Simulation summary

## Mg3Ni4ScTi8O24 (R-3)
r2SCAN results
magnetic moment: 7.00 μB per formula unit